DFT results

Task: estimate the r2SCAN+U result for strontium chromium tantalum oxide (Sr4CrTa3O12) (space group Im-3m).
Answer: energy above the convex hull 79 meV/atom, DOS at the Fermi level 0.18 per eV per atom, bare Sommerfeld coefficient 8.2 mJ/(mol K²), ρ 7.41 g/cm³ and ΔH_f (incl. SOC) -3.192 eV per atom

Task: estimate the DFT (r2SCAN) result for Cs2TaTe3O12 (space group R-3m).
Answer: energy above the convex hull 19 meV/atom, E_coh per atom 4.50 eV per atom, DOS at the Fermi level 0.15 per eV per atom, bare Sommerfeld coefficient 6.5 mJ/(mol K²), ρ 6.09 g/cm³ and ΔH_f (incl. SOC) -1.698 eV per atom

Task: estimate the PBEsol+DMFT result for Hf2TiVN (space group P4/mmm) (on the lattice of Hf2TiTaN).
Answer: electronic specific-heat coefficient γ 19.335 mJ/(mol K²)

Q: What does r2SCAN+rVV10 give for amorphous Hf84Ti16 oxide (remark: a learned potential made the glass)?
A: The S_vib(300 K) is 2.38 k_B per atom and the energy of zero-point motion is 68.8 meV/atom.